Calculated properties

[DFT (PBE)] UMgSn (P4/nmm): cell volume (Z = 2) = 153.0 Å³, volume per atom = 25.50 Å³
[DFT (PBEsol)] tetragonal VNi2Si2 (I4/mmm): conventional cell volume = 121.3 Å³, number of atoms in the cell = 10, volume per atom = 12.13 Å³
[DFT (r2SCAN)] Ca2AuN (Cmcm): cell volume V = 314.7 Å³, number of formula units Z = 4, volume per atom = 19.67 Å³
[DFT (r2SCAN)] orthorhombic boron oxyfluoride (BOF) (Pca21): unit-cell volume = 114.7 Å³, number of atoms in the cell = 12
[DFT (r2SCAN)] cubic perovskite EuPdH3: conventional cell volume = 54.40 Å³, number of formula units Z = 1
[SevenNet-l3i5 (machine-learned potential)] Pt4Cu3 (I4/mmm): unit cell volume = 195.8 Å³, number of formula units Z = 2
[r2SCANh] triclinic Hf2Sn4Nb2O13 (P1): unit cell volume (21 atoms) = 309.3 Å³, volume per atom = 14.73 Å³
[r2SCAN+rVV10] rhombohedral GaGePo (R-3m): unit cell volume (hexagonal axes) = 523.8 Å³, number of atoms in the cell = 18
[DFT (r2SCAN)] hexagonal Mn2Ge (P63/mmc): unit cell volume = 86.52 Å³, number of atoms in the cell = 6
[DFT (PBEsol)] orthorhombic Cs3KH3Br (Pmmm): volume of the unit cell = 277.6 Å³, number of formula units Z = 1, volume per atom = 34.70 Å³
[r2SCAN-L] tetragonal Ti4IrAg (P4/mmm): cell volume = 98.47 Å³, number of atoms in the cell = 6
[DFT (LDA)] trigonal WSn2S3Se3 (P3m1): volume of the conventional unit cell (Z = 1) = 191.6 Å³, volume per atom = 21.29 Å³
[DFT (LDA)] monoclinic In2GaAlSe6 (Cm): unit-cell volume = 474.3 Å³, number of formula units Z = 2, volume per atom = 23.71 Å³
[DFT (PBEsol)] tetragonal TaNbN (P4/nmm): cell volume (6 atoms) = 77.12 Å³
[DFT (r2SCAN)] triclinic Li2CaGd3Ru2O12 (P1): cell volume V = 229.0 Å³, number of atoms in the cell = 20
[r2SCAN+U+rVV10] triclinic FeSb2O(CO2)F11 (P1): cell volume = 251.1 Å³, number of formula units Z = 1, volume per atom = 13.95 Å³
[hybrid DFT (HSE06)] tetragonal PdPtSi (P4/nmm): cell volume = 89.48 Å³, number of formula units Z = 2, volume per atom = 14.91 Å³
[MACE-MPA-0 (machine-learned potential)] trigonal GaAlNAs (P3m1): conventional cell volume (4 atoms) = 64.72 Å³
[hybrid DFT (HSE06)] Be2Hg4TeSe5 (Cm): unit cell volume = 609.9 Å³, number of formula units Z = 2, volume per atom = 25.41 Å³
[r2SCAN+rVV10] ScNbOSe3 (Pnma): cell volume = 539.3 Å³, number of formula units Z = 4
[PET-MAD-S 1.6 (machine-learned potential)] trigonal SnGe7Si4 (P3m1): unit cell volume = 274.5 Å³, number of formula units Z = 1
[DFT (r2SCAN)] rhombohedral GeHfO3 (R3m): unit cell volume (hexagonal axes) = 208.7 Å³, number of atoms in the cell = 15
[PET-OMat-S (machine-learned potential)] trigonal Ti5Cu3Co2 (P3m1): cell volume = 143.1 Å³, number of atoms in the cell = 10, volume per atom = 14.31 Å³
[r2SCAN+U] cubic Li6NiF8 (Fm-3m): volume of the conventional unit cell = 537.6 Å³, number of formula units Z = 4, volume per atom = 8.960 Å³